[r2SCAN meta-GGA] monoclinic Pb3S2I2 [No. 12]: cell volume = 500.0 Å³, number of atoms in the cell = 14